When MgTi [Pm3̄m] is calculated with DFT-PBEsol, the conventional cell volume is 36.75 Å³ and the number of formula units Z is 1.
When WO₂ (tungsten dioxide) [I4/m] is calculated with DFT-HSE06, the conventional cell volume (Z = 8) is 288.0 Å³.
We ran DFT-r2SCAN on RuPt3 [P4/mmm] and found that its conventional cell volume is 59.32 Å³, its number of formula units Z is 1 and its volume per atom is 14.83 Å³.
When ZrSnSe4 [P2/m] is calculated with r²SCAN+rVV10, the conventional cell volume is 156.8 Å³ and the number of formula units Z is 1.
We ran r²SCAN+rVV10 on PbLaO [P4/nmm] and found that its conventional cell volume (6 atoms) is 143.1 Å³.
We ran DFT-HSE06 on BaMgN4 [C2] and found that its conventional cell volume (Z = 2) is 187.1 Å³.
We ran DFT-PBEsol on Pb2HfTiO6 [P4mm] and found that its conventional cell volume is 132.8 Å³ and its number of formula units Z is 1.
When InYAl4 [P-3m1] is calculated with DFT-r2SCAN, the conventional cell volume (12 atoms) is 237.6 Å³.
We ran r²SCAN+rVV10 on LuCuTe2 [P3m1] and found that its conventional cell volume (Z = 1) is 107.4 Å³.
When Pd3Au8 [C2/m] is calculated with DFT-r2SCAN, the conventional cell volume (Z = 2) is 368.5 Å³.
We ran r²SCAN+U on CrNiMg₁₄O₁₆ [P4/mmm] and found that its conventional cell volume (Z = 1) is 299.5 Å³ and its volume per atom is 9.360 Å³.
We ran N12 on Pb₃Se₂Te [P31m] and found that its conventional cell volume (Z = 2) is 461.0 Å³.
When Ga₂AuPt₄La [R3̄m] is calculated with DFT-PBEsol, the conventional cell volume (hexagonal axes) is 433.3 Å³ and the number of formula units Z is 3.
When AgNi4Sn [F-43m] is calculated with DFT-PBEsol, the conventional cell volume is 310.6 Å³ and the number of atoms in the cell is 24.
We ran DFT-r2SCAN on AlScCO [P6₃mc] and found that its conventional cell volume is 93.12 Å³ and its number of formula units Z is 2.
When Pb₄Rb₂O₇ [P1̄] is calculated with DFT-r2SCAN, the conventional cell volume (26 atoms) is 498.9 Å³.
We ran DFT-r2SCAN on Sr2Y2O5 [Pbam] and found that its conventional cell volume (36 atoms) is 558.4 Å³ and its volume per atom is 15.51 Å³.
We ran PBEsol+D3(BJ) on Ga6P2AsSb3 [P3m1] and found that its conventional cell volume is 292.6 Å³, its number of atoms in the cell is 12 and its volume per atom is 24.38 Å³.
When BeIn2S4 [Fd-3m] is calculated with r²SCANh, the conventional cell volume is 1105 Å³ and the number of formula units Z is 8.
When CdK₂Ge [Cmcm] is calculated with SevenNet-0 (machine-learned potential), the conventional cell volume is 550.2 Å³, the number of formula units Z is 4 and the volume per atom is 34.39 Å³.
We ran DFT (LDA) on cubic germanium telluride [Fm3̄m] and found that its conventional cell volume is 199.7 Å³ and its number of atoms in the cell is 8.
When CoMnBaP₂ [I4̄m2] is calculated with DFT-PBEsol, the conventional cell volume is 173.5 Å³ and the number of formula units Z is 2.
We ran DFT-PBEsol on TiZrSr₂O₆ [I4/m] and found that its conventional cell volume (20 atoms) is 255.2 Å³ and its volume per atom is 12.76 Å³.
When NaSbF₆ (sodium hexafluoroantimonate) [R3̄] is calculated with DFT-r2SCAN, the conventional cell volume (hexagonal axes, Z = 3) is 362.6 Å³ and the volume per atom is 15.11 Å³.
When clausthalite (lead selenide) is calculated with revPBE, the conventional cell volume is 247.0 Å³ and the number of formula units Z is 4.
When In₃La₂Ba [P4/mmm] is calculated with DFT-r2SCAN, the conventional cell volume (6 atoms) is 200.5 Å³.
When Sc₃LuO₆ [R3] is calculated with DFT-PBE, the conventional cell volume (hexagonal axes) is 365.9 Å³, the number of formula units Z is 3 and the volume per atom is 12.20 Å³.
When CsBrF₆ (cesium hexafluorobromate) [R3̄m] is calculated with PET-MAD-S 1.6 (machine-learned potential), the conventional cell volume (hexagonal axes, 24 atoms) is 444.8 Å³.
When V₆HoGe₄Si₂ [P6/mmm] is calculated with DFT-PBE, the conventional cell volume (13 atoms) is 198.2 Å³.
We ran r²SCAN+rVV10 on BiCs₃Se₃ [P2₁3] and found that its conventional cell volume is 1170 Å³, its number of atoms in the cell is 28 and its volume per atom is 41.80 Å³.
When HfAl₂BaO₆ [R3] is calculated with DFT-PBE, the conventional cell volume (hexagonal axes) is 346.7 Å³ and the number of atoms in the cell is 30.
When Ba₄Zn₄SiGePb₂ [Imm2] is calculated with optB88-vdW, the conventional cell volume is 757.2 Å³ and the number of formula units Z is 2.